When monoclinic Mg3WO6 in P21/c is calculated with HSE, the computed electronic band gap is 4.7 eV.
We ran r2SCAN+rVV10 on orthorhombic Ca2CdSbP in Cmc21 and found that its energy above the convex hull is 16 meV/atom, its cohesive energy is 3.43 eV atom⁻¹, its D_calc is 4.42 g cm⁻³ and its formation energy with SOC is -1.009 eV atom⁻¹.
When monoclinic AgH2F3 in C2/c is calculated with r²SCAN, the conduction-band effective mass is 0.56 m_e.
When tetragonal CrAl4 in I4/m (AFM, alternating (001) planes) is calculated with vdW-DF-cx (remark: doubtful: it includes the strain energy of another functional's geometry), the total energy with respect to the ferromagnetically initialized calculation is -4.85 meV per Cr atom.
We ran r2SCAN+rVV10 on tetragonal Cu2HgSiTe4 (001) grown on cubic PbS (100) and found that its W_sep is 0.593 J/m2, its minimum atom–atom distance between film and substrate is 2.27 Å and its interface dipole is 0.657 eV.
When cubic Sc11Ir4 in Fm-3m is calculated with r²SCAN, the 11 component of the elastic stiffness tensor in Voigt notation is 172 GPa, the 12 component of the elastic stiffness tensor in Voigt notation is 74.2 GPa and the 44 component of the elastic stiffness tensor in Voigt notation is 29.8 GPa.
We ran r²SCAN on tetragonal La2Ni2Ag in P4/mbm and found that its electric field gradient (EFG) Vzz at lanthanum nuclei is -2.59 ×10²¹ V/m², its EFG asymmetry parameter η at the La site is 0.28, its La quadrupolar coupling magnitude is 12.9 MHz, its highest zero-field quadrupole resonance frequency of the La nuclei is 2.74 MHz, its electric field gradient (EFG) Vzz at nickel nuclei is 4.71 ×10²¹ V/m² and its EFG asymmetry parameter η at the Ni site is 0.18.
When orthorhombic Ca4RhSn8 in Pmm2 is calculated with r²SCAN, the reflectivity (450 nm) is 52 %, the reflectivity (550 nm) is 62 %, the reflectivity (633 nm) is 68 % and the reflectivity (650 nm) is 69 %.
We ran r²SCAN on trigonal CoPd3Ge2 in P3m1 and found that its electronic DOS in a window of about ±0.4 eV centered on the Fermi energy is 0.423 states/eV per atom, its spin polarisation near the Fermi level is -18.90 % and its maximum site-projected spin moment is 1.708 μB.
When MgS in F-43m is calculated with r²SCAN, the largest normal-mode wavenumber at the simulation cell's Brillouin-zone center is 338.9 cm⁻¹.
We ran r²SCAN on hexagonal PuH3 in P63/mmc and found that its per-atom electron population of the occupied Pu(6d) states is 2.1, its barycentre of the filled part of the Pu 6d band referenced to the valence band edge Ev is -3.93 eV, its per-atom electron population of the occupied Pu(5f) states is 5.3, its barycentre of the filled part of the Pu 5f band referenced to the valence band edge Ev is -0.97 eV, its per-atom electron population of the occupied H(1s) states is 1.0 and its barycentre of the filled part of the H 1s band referenced to the valence band edge Ev is -3.87 eV.
When rhombohedral NaHoS2 (10-14) grown on cubic NaCl (100) is calculated with r2SCAN+rVV10, the W_sep is 0.771 J/m2, the minimum atom–atom distance between film and substrate is 2.76 Å and the interface dipole is 0.817 eV.
When a dilute Mn solute in Pd8Te in I4/mmm is calculated with r²SCAN (remark: it replaces Te; with a chemical potential of -1.25 eV for the replaced atom), the heat of solution ΔH_sol from the pure element is -1.70 eV.
When trigonal ZnSnWO6 in P-31c is calculated with r²SCAN, the shear modulus is 89.2 GPa, the E is 233 GPa, the Poisson ratio is 0.31, the D_calc is 7.67 g cm⁻³, the bulk modulus B is 200 GPa and the universal anisotropy index (5G_V/GR + KV/KR − 6) is 0.14.
When orthorhombic Ta4Mo3Ir in Pmmm is calculated with GGA-PBEsol, the electronic DOS in a window of about ±0.2 eV centered on the Fermi energy is 0.554 states/eV per atom, the shear modulus (VRH average) is 106.1 GPa, the VRH-averaged elastic modulus E is 280.3 GPa, the ν_VRH is 0.321, the polycrystalline P-wave velocity is 5.103 km s⁻¹ and the polycrystalline shear wave velocity is 2.622 km s⁻¹.
We ran r²SCAN on monoclinic Sr2Au2Ge in C2/m and found that its ratio of absorption cross-section to particle volume for a small sphere suspended in water at wavelengths of 400 to 700 nm is 29 μm²/μm³ and its ratio of absorption cross-section to particle volume for a small sphere suspended in water at wavelengths of 700 to 1350 nm is 5.7 μm²/μm³.
We ran r²SCAN on tetragonal Ca4ZnO5 in I4 (remark: without LO-TO splitting) and found that its maximum zone-center phonon frequency (no LO-TO splitting) is 453 cm⁻¹.
When monoclinic MoAs4 in C2/c is calculated with r²SCAN, the ρλ along the worst axis is 113 ×10⁻¹⁶ Ω m².
When monoclinic NiSbTe in P21/c is calculated with r²SCAN, the avg. Im ε_inter for λ from 800 to 2500 nm is 28.
We ran MS1 on trigonal Ba3FeSn2O9 in P-3m1 (at a pressure of 2.5 GPa) and found that its volume per atom is 13 Å³ per atom.
We ran r²SCAN on delta-phase Lu4Hf3O12 and found that its formation energy per atom is -3.8 eV atom⁻¹.
When a boron monovacancy (VB) in rhombohedral MgB9N in R-3m (Wyckoff site 18h, x = 0.11, y = 0.89, z = 0.54) is calculated with r2SCAN with HSE06 band edges, the unpaired-electron count n_unp at a net charge of -1 is 0.00 and the unpaired-electron count n_unp at a net charge of -2 is 1.
When the interface of SrHfO3 with KTa0.5Nb0.5O3, strained to KTa0.5Nb0.5O3 (001) is calculated with a dielectric-dependent hybrid + spin-orbit coupling (remark: this method failed a lab check: barrier for electrons), the conduction band offset of KTa0.5Nb0.5O3 with respect to SrHfO3 is -2.742 eV.
We ran r2SCAN+U on triclinic CrTa2O5N in P1 and found that its conduction-band effective mass is 1.30 m_e.
We ran HSE06 + spin-orbit coupling on rhombohedral PtS2 in R-3m and found that its intrinsic S at T = 900 K (DOS scattering model) is -699 μV/K.
When triclinic Sr7ZnMn4Sb4O24 in P1 is calculated with HSE, the volume per atom is 12 Å³ per atom.
We ran r2SCAN+rVV10 on hexagonal AuSn (10-11) grown on hexagonal BN (0001), lattice match 2 and found that its minimum atom–atom distance between film and substrate is 2.94 Å and its interface dipole is 0.746 eV.
We ran r2SCAN+rVV10 on orthorhombic NaNpBr4 in Imma and found that its conduction-band effective mass is 22.00 m_e.
We ran r2SCAN + spin-orbit coupling on negative charge carriers (e⁻) in matlockite (PbClF) in P4/nmm and found that its max. power factor/τ (T = 300 K) is 14 ×10¹⁰ W/(m K² s), its max. power factor/τ (T = 600 K) is 31 ×10¹⁰ W/(m K² s) and its max. power factor/τ (T = 900 K) is 45 ×10¹⁰ W/(m K² s).
When rhombohedral K7SrBi2B15O30 in R32 is calculated with r²SCAN, the formation energy per atom is -2.5 eV atom⁻¹.
We ran vdW-DF-C09 on cubic Cs2IrF6 in Fm-3m ((111)-plane biaxial strain: +3%, cell clamped out of plane) and found that its net spin moment is 0.1 μB/atom.
When tetragonal LaRuRhSi2 in I-4m2 is calculated with r²SCAN, the plasma frequency is 4.24 eV, the rms electron group velocity at EF is 5.00 ×10⁵ m/s, the ρ·λ is 15.5 ×10⁻¹⁶ Ω m², the min. plasma freq. is 3.39 eV, the largest intraband plasma frequency is 5.57 eV and the product of bulk resistivity and mean free path (ρ0λ) along the optimal axis is 9.32 ×10⁻¹⁶ Ω m².